Within r²SCAN+rVV10, Mg4 Se3 Te1 (space group R3m) is found to have a heat capacity C_v at 50 K of 60.8 J/(mol K), a heat capacity C_v at 100 K of 116.8 J/(mol K), a heat capacity C_v at 200 K of 168.8 J/(mol K), a heat capacity C_v at 298 K of 184.0 J/(mol K), a heat capacity C_v at 600 K of 195.2 J/(mol K) and a heat capacity C_v at 1000 K of 198.4 J/(mol K).

Within r²SCAN+rVV10, As3 Cd4 Cs1 (space group P4/mmm) is found to have a heat capacity C_v at 50 K of 109.6 J/(mol K), a heat capacity C_v at 100 K of 163.2 J/(mol K), a heat capacity C_v at 200 K of 188.8 J/(mol K), a heat capacity C_v at 298 K of 194.4 J/(mol K), a heat capacity C_v at 600 K of 198.4 J/(mol K) and a heat capacity C_v at 1000 K of 199.2 J/(mol K).

Within r2SCAN, In1 S6 Y3 (space group Pnnm) is found to have a heat capacity C_v at 50 K of 54 J/(mol K), a heat capacity C_v at 100 K of 138 J/(mol K), a heat capacity C_v at 200 K of 209 J/(mol K), a heat capacity C_v at 298 K of 229 J/(mol K), a heat capacity C_v at 600 K of 244 J/(mol K) and a heat capacity C_v at 1000 K of 248 J/(mol K).

Al1 Ge1 Na1 (space group P4/nmm) was studied in r2SCAN, where its heat capacity C_v at 50 K equals 18.9 J/(mol K), its heat capacity C_v at 100 K equals 45.0 J/(mol K), its heat capacity C_v at 200 K equals 64.2 J/(mol K), its heat capacity C_v at 298 K equals 69.6 J/(mol K), its heat capacity C_v at 600 K equals 73.5 J/(mol K) and its heat capacity C_v at 1000 K equals 74.4 J/(mol K).

Within r²SCAN+rVV10, Bi2 O10 Te2 W1 (space group C2/c) is found to have a heat capacity C_v at 50 K of 70 J/(mol K), a heat capacity C_v at 100 K of 147 J/(mol K), a heat capacity C_v at 200 K of 243 J/(mol K), a heat capacity C_v at 298 K of 294 J/(mol K), a heat capacity C_v at 600 K of 348 J/(mol K) and a heat capacity C_v at 1000 K of 364 J/(mol K).

PtSiS (space group Pca21) was studied in r2SCAN, where its heat capacity C_v at 50 K equals 10.5 J/(mol K), its heat capacity C_v at 100 K equals 28.8 J/(mol K), its heat capacity C_v at 200 K equals 53.4 J/(mol K), its heat capacity C_v at 298 K equals 63.6 J/(mol K), its heat capacity C_v at 600 K equals 71.7 J/(mol K) and its heat capacity C_v at 1000 K equals 73.8 J/(mol K).

Ba4 P2 Pd1 (space group I-42d) was studied in r²SCAN+rVV10, where its heat capacity C_v at 50 K equals 96.6 J/(mol K), its heat capacity C_v at 100 K equals 142.1 J/(mol K), its heat capacity C_v at 200 K equals 164.5 J/(mol K), its heat capacity C_v at 298 K equals 170.1 J/(mol K), its heat capacity C_v at 600 K equals 173.6 J/(mol K) and its heat capacity C_v at 1000 K equals 174.3 J/(mol K).

Within r2SCAN, cation-ordered rock-salt Li3NbO4 is found to have a heat capacity C_v at 50 K of 10.4 J/(mol K), a heat capacity C_v at 100 K of 46.4 J/(mol K), a heat capacity C_v at 200 K of 115.2 J/(mol K), a heat capacity C_v at 298 K of 149.6 J/(mol K), a heat capacity C_v at 600 K of 184.0 J/(mol K) and a heat capacity C_v at 1000 K of 193.6 J/(mol K).

Within r²SCAN+rVV10, Br6 Hg1 Tl4 (space group P4/mnc) is found to have a heat capacity C_v at 50 K of 201 J/(mol K), a heat capacity C_v at 100 K of 250 J/(mol K), a heat capacity C_v at 200 K of 267 J/(mol K), a heat capacity C_v at 298 K of 272 J/(mol K), a heat capacity C_v at 600 K of 274 J/(mol K) and a heat capacity C_v at 1000 K of 274 J/(mol K).

Within r²SCAN+rVV10, Bi1 F1 O2 Zn1 (space group P4mm) is found to have a heat capacity C_v at 50 K of 27.0 J/(mol K), a heat capacity C_v at 100 K of 55.0 J/(mol K), a heat capacity C_v at 200 K of 89.0 J/(mol K), a heat capacity C_v at 298 K of 104.5 J/(mol K), a heat capacity C_v at 600 K of 119.0 J/(mol K) and a heat capacity C_v at 1000 K of 122.5 J/(mol K).

Within r2SCAN, H6 K2 O6 Pb1 (space group R-3) is found to have a heat capacity C_v at 50 K of 52 J/(mol K), a heat capacity C_v at 100 K of 117 J/(mol K), a heat capacity C_v at 200 K of 184 J/(mol K), a heat capacity C_v at 298 K of 225 J/(mol K), a heat capacity C_v at 600 K of 286 J/(mol K) and a heat capacity C_v at 1000 K of 316 J/(mol K).

Within r2SCAN, Ca6 Co1 N5 (space group P6_3/mcm) is found to have a heat capacity C_v at 50 K of 35 J/(mol K), a heat capacity C_v at 100 K of 115 J/(mol K), a heat capacity C_v at 200 K of 211 J/(mol K), a heat capacity C_v at 298 K of 251 J/(mol K), a heat capacity C_v at 600 K of 284 J/(mol K) and a heat capacity C_v at 1000 K of 294 J/(mol K).